First-principles data

r2SCAN+rVV10 run on Hg4I (C2/m) finished: zz component of the I electric-field-gradient tensor in its principal axis system = 13.2 ×10²¹ V/m², iodine electric field gradient (EFG) asymmetry parameter = 0.39, magnitude of the I quadrupole coupling constant = 220 MHz, maximum iodine nuclear quadrupole resonance (NQR) frequency = 64.0 MHz
r2SCAN+rVV10 with HSE06 band edges run on Hf2TeS6 (#12), point defect Sb_Te, optimal growth conditions for forming the defect finished: formation energy (charge -1, Fermi level at VBM) = 0.61 eV
DFT (r2SCAN) run on K2MgV2O7 (#136) finished: B/G ratio = 2.25, longitudinal speed of sound = 4.91 km/s, v_t = 2.60 km/s, Debye velocity = 2.90 km/s, Debye temperature = 339 K, κ_ph,min = 0.86 W/(m·K)
r2SCAN+rVV10 run on CaSn2Bi (#123) finished: volume per atom = 27.7 Å3/atom
DFT (r2SCAN) run on Ba4Pd2Si21 (#40) finished: average QTAIM charge of Ba = 1.33 e, average QTAIM charge of Pd = -1.02 e, average QTAIM charge of Si = -0.16 e
r2SCAN+rVV10 shifted to the HSE06 gap run on Na2Ag2CaCl6 (#12) finished: E_onset (direct absorption, α = 1/μm) = 5.24 eV, calculated absorption threshold measured from the band-gap energy = 0.64 eV, E_onset (direct absorption, α = 10/μm) = 6.49 eV, coefficient of direct absorption for 589 nm light = 0.00 per μm, ideal PCE at 0.5 μm absorber thickness (direct transitions only) = 0.0 %
r2SCAN+U run on CsCo2F6 (#141) finished: ρ_calc = 4.39 g cm⁻³
r2SCAN+rVV10 run on CuGaF6 (#12) finished: copper 3d occupation number per atom = 8.7, occupied Cu 3d band center relative to the valence band maximum = -3.06 eV, gallium 4s occupation number per atom = 0.4, occupied Ga 4s band center relative to the valence band maximum = -5.33 eV, gallium 4p occupation number per atom = 0.5, occupied Ga 4p band center relative to the valence band maximum = -3.21 eV
DFT (r2SCAN) run on V2ReN3 (#187) finished: volume per atom = 9.0 Å3/atom
r2SCAN-L run on W2RuCu (#123) finished: calculated band gap E_g = 0.00 eV
DFT (r2SCAN) run on LaRhCuGa2 (#129) finished: volume-normalized absorption cross section of a small nanosphere in water (400–700 nm) = 21 μm²/μm³, volume-normalized absorption cross section of a small nanosphere in water (700–1350 nm) = 4.9 μm²/μm³
DFT (PBEsol) run on ordered Cd0.4Hg0.6Te (#160) finished: calculated band gap E_g = 0.00 eV
DFT (r2SCAN) run on Ti6RhSn2 (#189) finished: ⟨V_Bader⟩(Ti) = 13.1 Å^3, ⟨V_Bader⟩(Rh) = 25.6 Å^3, ⟨V_Bader⟩(Sn) = 28.5 Å^3
DFT (r2SCAN) run on YMgAu4 (#12) finished: plasma energy ħω_p = 5.63 eV, rms electron group velocity at E_F = 8.04 ×10⁵ m/s, ρλ = 13.0 ×10⁻¹⁶ Ω m², lowest Drude plasma frequency = 5.27 eV, highest plasma frequency ω_p in any direction = 6.09 eV, figure of merit ρλ along the optimal transport axis = 10.9 ×10⁻¹⁶ Ω m²
DFT (r2SCAN) run on NbMnPt2 (#123) finished: site-projected magnetic moment of Nb = -0.97 μB, site-projected magnetic moment of Mn = 3.32 μB
vdW-DF-cx run on Bi3SbTe2(010) slab (#15), t_film = 7.0 Å finished: density of states N(E) averaged over approximately E_F ± 0.2 eV = 0.486 states/eV per atom
r2SCAN+rVV10 with HSE06 band edges run on orthorhombic magnesium germanium nitride (100)/half-Heusler lithium zinc nitride (100) heterojunction finished: VBO (MgGeN2 relative to LiZnN) = -1.56 eV, CBO (MgGeN2 relative to LiZnN) = 0.70 eV
DFT (r2SCAN) run on ZrTa3N4 (#221) finished: net magnetization = 0.00 μ_B/atom
DFT (r2SCAN) run on SrCoMoN3 (#2) finished: maximum local magnetic moment = 1.99 μB, μ_0M = 0.00 T, energy change from FM to the most stable non-FM ordering = -100 meV per magnetic atom
DFT (r2SCAN) run on SrMgGe(001) slab (#62), Sr termination above Ge finished: calculated band gap energy at the crystal face = 0.16 eV
r2SCAN+rVV10 run on delafossite YCuO2 (#166) finished: volume per atom = 15.2 Å3/atom
DFT (r2SCAN) run on TiGeO4(110) slab (#82) finished: surface formation energy = 0.67 J/m²
PET-OMat-S (machine-learned potential) run on Zr4RhCo (I422), neutral B interstitial, 24-atom cell, from the pure elements finished: E_form = -0.01 eV
DFT (r2SCAN) run on MgPdCu (#8) finished: ⟨V_Bader⟩(Mg) = 5.4 Å^3, ⟨V_Bader⟩(Pd) = 22.4 Å^3, ⟨V_Bader⟩(Cu) = 15.3 Å^3
DFT (r2SCAN) run on AgHfF6 (#12) finished: net magnetization = 0.00 μ_B/atom
DFT (r2SCAN) run on Pt6TlSn (#123) finished: average QTAIM charge of Pt = -0.33 e, average QTAIM charge of Tl = 0.69 e, average QTAIM charge of Sn = 1.28 e
vdW-DF2 run on Pd3CuAgSb (Pmma), 2 + 2 superlattice finished: calculated band gap E_g = 0.00 eV
r2SCAN+rVV10 run on Ba6AuBi2I3 (#12) finished: average QTAIM charge of Ba = 1.31 e, average QTAIM charge of Au = -1.70 e, average QTAIM charge of Bi = -1.80 e, average QTAIM charge of I = -0.86 e
DFT (r2SCAN) run on CaBi2O5 (Pbca) finished: hydrostatic pressure coefficient of the energy gap = 29.6 meV/GPa, calculated band-gap deformation potential dE_g/d ln V = -2.38 eV, calculated change in the smallest direct energy gap per unit volumetric strain = -2.38 eV, B = 80.4 GPa
DFT (r2SCAN) run on BaSrAg (I4mm) finished: average QTAIM charge of Ba = 0.83 e, average QTAIM charge of Sr = 0.76 e, average QTAIM charge of Ag = -1.59 e
DFT (r2SCAN) run on Tl4AcNp3O12 (#229) finished: volume per atom = 16.9 Å3/atom
DFT (r2SCAN) run on Ca2MgAg4Ga3 (#115) finished: D(E_F) = 0.49 per eV per atom